| crystal | symmetry | theory | result |
|---|---|---|---|
| Ti2MoSn | No. 123 | DFT-HSE06 | cell volume 68.22 Å³; number of atoms in the cell 4 |
| B2 cobalt aluminide | No. 221 | DFT (LDA) | cell volume (Z = 1) 21.94 Å³ |